## Mg₈Ni₂In [C2/m, no. 12]
r²SCAN results
D(EF): 0.36 per eV per atom

## ZrTiSb [I4/mmm]
r²SCAN results
D(EF): 0.43 per eV per atom

## Mg₅Ag₁₂Al₂ [C2/m, no. 12]
r²SCAN results
D(EF): 0.27 per eV per atom

## FeCuSb₆ [C2/m, no. 12]
r²SCAN results
D(EF): 0.34 per eV per atom

## Cr2Co3Zn [P4/mmm]
r²SCAN results
D(EF): 0.59 per eV per atom

## Ti₃Ni₄Ga [P4/mmm, no. 123]
r²SCAN results
D(EF): 0.97 per eV per atom

## Mg₄Sc₃S₈ [C2/m, no. 12]
r²SCAN results
D(EF): 0.19 per eV per atom

## Ni₄Ge₃As₉ [Cm, no. 8]
r²SCAN results
D(EF): 0.26 per eV per atom

## La₄RuPt [C2/c, no. 15]
r²SCAN results
D(EF): 0.75 per eV per atom

## LiBa3Tc2O9 [P-3m1]
r²SCAN results
D(EF): 0.22 per eV per atom

## TiCo4In [F-43m]
r²SCAN results
D(EF): 1.35 per eV per atom

## Pd2SnP [Pnma]
r²SCAN results
D(EF): 0.27 per eV per atom

## La₂FeSi [R3m, no. 160]
r2SCAN+rVV10 results
D(EF): 0.70 per eV per atom

## Sc₃RuGa₂ [P4/mmm, no. 123]
r²SCAN results
D(EF): 0.40 per eV per atom

## CoRh₄Ir₅ [P4/mmm, no. 123]
r²SCAN results
D(EF): 1.07 per eV per atom

## HfMoC2 [R3m]
r²SCAN results
D(EF): 0.024 per eV per atom

## Sr₂Pd₅Ge₄ [Cmce, no. 64]
r²SCAN results
D(EF): 0.40 per eV per atom

## CaNiPdAl₅ [Imm2, no. 44]
r²SCAN results
D(EF): 0.31 per eV per atom

## LaNi2GaSb [P4/nmm]
r²SCAN results
D(EF): 0.54 per eV per atom

## Ba₄PdPt₃ [Pmm2, no. 25]
r²SCAN results
D(EF): 0.083 per eV per atom

## Y₃Mg₃IrCuAg [P6̄, no. 174]
r²SCAN results
D(EF): 0.90 per eV per atom

## Hf2Pt2Cu2InAl [P-4m2]
r²SCAN results
D(EF): 0.36 per eV per atom

## LaCuSn [P6₃/mmc, no. 194]
r²SCAN results
D(EF): 0.17 per eV per atom

## Ag₂Mg₂F₇ [Fd3̄m, no. 227]
r²SCAN results
D(EF): 0.22 per eV per atom